Simulation summary

Within r²SCAN, Na4CeNp3N8 (R-3m) is found to have a volume of the unit cell (hexagonal axes, Z = 3) of 713.8 Å³.